DFT results

amorphous Si2N2O, Re on Si's site, mean over sites by HSE (remark: this method failed its lab check in oxides; a learned potential made the glass) → double donor level (+/2+) above Ev 0.27 eV, double donor level (+/2+) below Ec 4.41 eV, donor level (0/+) above Ev 1.36 eV, donor level (0/+) below Ec 3.33 eV, acceptor level (-/0) above Ev 2.66 eV, acceptor level (-/0) below Ec 2.02 eV
Ba3InSe4Br [I4/mcm], Ba vacancy, site 8h at 0.15 0.65 0 by DD-RSH-CAM (remark: further charges may be stable) → transition level (0/2+) above Ev 1.05 eV, transition level (0/2+) below Ec 2.67 eV, transition level (2-/0) above Ev 1.31 eV, transition level (2-/0) below Ec 2.41 eV
Mg2(SeO3)F2 [Pnma], interstitial F by HSE → transition level (-/+) above Ev 1.92 eV, transition level (-/+) below Ec 4.89 eV
wurtz-stannite MgCu₂SiS₄, Cu-site vacancy by DD-RSH-CAM → acceptor level (-/0) above Ev 0.21 eV, acceptor level (-/0) below Ec 3.62 eV
MgO (magnesium monoxide) [No. 225], B-N pair (B_Mg–N_O) by PBE0 → transition level (2-/0) above Ev 6.62 eV
Sr₂GeO₄ (strontium orthogermanate) [No. 33], C substitutional on O, 4a (0.14, 0.33, 0.61) by r2SCAN with HSE06 band edges → transition level (3+/4+) above Ev 2.30 eV, transition level (3+/4+) below Ec 3.17 eV, double acceptor level (2-/-) above Ev 4.03 eV, double acceptor level (2-/-) below Ec 1.45 eV
Lu2ZrO5 [Cmcm], Cl on O's site, site 8f at 0 0.05 0.62 by HSE → donor level (0/+) above Ev 4.70 eV, donor level (0/+) below Ec 1.10 eV, acceptor level (-/0) above Ev 5.25 eV, acceptor level (-/0) below Ec 0.55 eV
pyrochlore thulium dititanate, Ti self-interstitial by r2SCAN with HSE06 band edges (remark: 4f levels left out) → transition level (3+/4+) above Ev 3.18 eV, transition level (3+/4+) below Ec 1.23 eV, triple donor level (2+/3+) above Ev 3.32 eV, triple donor level (2+/3+) below Ec 1.09 eV, transition level (4-/3-) above Ev 3.63 eV, transition level (4-/3-) below Ec 0.78 eV
AgNiSbS3 [P212121], Ni vacancy by r2SCAN with HSE06 band edges (remark: further charges may be stable) → transition level (0/2+) above Ev 0.06 eV, transition level (0/2+) below Ec 1.67 eV, transition level (2-/0) above Ev 0.80 eV, transition level (2-/0) below Ec 0.92 eV
SrCrO₄ (strontium chromate(VI)) [No. 88], N substitutional on O by r2SCAN with HSE06 band edges (remark: further charges may be stable) → transition level (+/3+) above Ev 1.51 eV, transition level (+/3+) below Ec 2.34 eV
MgSnO₃ (magnesium metastannate) [No. 161], vanadium substitutional on Sn by r2SCAN with HSE06 band edges → donor level (0/+) above Ev 2.88 eV, donor level (0/+) below Ec 1.26 eV, acceptor level (-/0) above Ev 3.71 eV
Cs2LiAl3F12 [R-3m], Li vacancy by r2SCAN with HSE06 band edges (remark: further charges may be stable) → acceptor level (-/0) above Ev 3.13 eV, acceptor level (-/0) below Ec 6.49 eV
GaSr₂SiP [No. 11], Mg substitutional on Ga by r2SCAN+rVV10 with HSE06 band edges → acceptor level (-/0) above Ev 0.01 eV, acceptor level (-/0) below Ec 0.43 eV
Ti3O3N2 [Cmcm], C on N's site by r2SCAN with HSE06 band edges (remark: further charges may be stable) → transition level (-/3+) above Ev 1.44 eV, transition level (-/3+) below Ec 1.30 eV
Ag2Al2Te3S [C2], Sr on Ag's site by HSE → transition level (-/+) above Ev 1.99 eV, transition level (-/+) below Ec 0.16 eV
scheelite lanthanum orthoniobate, O-site vacancy by HSE → double acceptor level (2-/-) above Ev 5.77 eV
tetragonal strontium tungsten oxide, Sr self-interstitial by r2SCAN with HSE06 band edges (remark: further charges may be stable) → double donor level (+/2+) above Ev 4.04 eV, double donor level (+/2+) below Ec 2.00 eV, donor level (0/+) above Ev 4.82 eV, donor level (0/+) below Ec 1.22 eV
wurtzite GaN [P63mc], Mg on Ga's site next to Mn on Ga's site by r²SCAN → donor level (0/+) above Ev 0.80 eV, acceptor level (-/0) above Ev 1.24 eV, double acceptor level (2-/-) above Ev 2.06 eV
wurtzite AlN [P63mc], Si on Al's site next to Ti on Al's site by PBE0 → double donor level (+/2+) above Ev 3.26 eV, donor level (0/+) above Ev 4.75 eV, acceptor level (-/0) above Ev 5.89 eV
AuCa₂Sb [No. 225], C substitutional on Sb by r2SCAN+rVV10 with HSE06 band edges → acceptor level (-/0) above Ev 0.00 eV, acceptor level (-/0) below Ec 0.36 eV
MgSrP₃O₂N₅ [No. 14], C substitutional on O, 4e (0.21, 0.09, 0.13) by HSE → double donor level (+/2+) above Ev 1.16 eV, double donor level (+/2+) below Ec 4.45 eV, double acceptor level (2-/-) above Ev 3.38 eV, double acceptor level (2-/-) below Ec 2.24 eV
BaGe₄O₉ (barium tetragermanate) [No. 150], O-site vacancy, Wyckoff position 6g (0.25, 0.51, 0.33) by r2SCAN with HSE06 band edges (remark: further charges may be stable; The perfect crystal gains by a distortion that a defect or a carrier set off in another calculation, so it is probably unstable at 0 K, and these numbers are for the undistorted form) → transition level (0/2+) above Ev 2.74 eV, transition level (0/2+) below Ec 2.46 eV
a-O₆₃.₆₄La₁₈.₁₈Hf₁₈.₁₈, Si substitutional on Hf, site-to-site average by HSE (remark: this method failed its lab check; a learned potential made the glass) → transition level (2-/0) above Ev 4.50 eV, transition level (2-/0) below Ec 0.83 eV
Ca₂Ge₃O₈ [No. 12], Ca-on-Ge antisite defect, 4h position, fractional coordinates 0, 0.26, 0.5 by HSE (remark: further charges may be stable) → double acceptor level (2-/-) above Ev 1.47 eV, double acceptor level (2-/-) below Ec 3.59 eV
BiYO₃ [No. 62], Bi self-interstitial by DD-RSH-CAM (remark: further charges may be stable) → transition level (3+/5+) above Ev 0.81 eV, transition level (3+/5+) below Ec 3.72 eV, transition level (+/3+) above Ev 1.96 eV, transition level (+/3+) below Ec 2.57 eV, transition level (3-/+) above Ev 2.72 eV, transition level (3-/+) below Ec 1.81 eV
InGaZnO₄ (indium gallium zinc oxide) [No. 10], Sn-vacancy pair (Sn_In–V_Ga), ordered arrangement of the alloy atoms by PBE0 → double acceptor level (2-/-) above Ev 1.69 eV
alpha-beryllium monoxide, B-F pair (B_Be–F_O) by r²SCAN (remark: B_Be–F_O(-3) can rearrange into a lower defect; B_Be–F_O(-4) can rearrange into a lower defect; B_Be–F_O(-4) may not be converged; B_Be–F_O can rearrange into a lower defect) → transition level (4-/3-) above Ev 7.95 eV
melilite-type ZnBa₂Ge₂O₇, Ge-on-Zn antisite defect by r2SCAN with HSE06 band edges (remark: further charges may be stable) → transition level (0/2+) above Ev 3.42 eV, transition level (0/2+) below Ec 1.62 eV
BaSb₂F₁₂ (barium hexafluoroantimonate) [No. 2], H interstitial by DD-RSH-CAM → transition level (-/+) above Ev 8.56 eV, transition level (-/+) below Ec 3.12 eV
alpha-quartz silicon(IV) oxide [No. 154], Al substitutional on Si by HSE → donor level (0/+) above Ev 0.18 eV, donor level (0/+) below Ec 7.60 eV, acceptor level (-/0) above Ev 1.32 eV, acceptor level (-/0) below Ec 6.46 eV
K2Ge(IO3)6 [R-3], interstitial H by DD-RSH-CAM → transition level (-/+) above Ev 3.61 eV, transition level (-/+) below Ec 2.22 eV
beta-tellurium(VI) oxide, O self-interstitial by r2SCAN with HSE06 band edges → donor level (0/+) above Ev 2.54 eV, donor level (0/+) below Ec 0.39 eV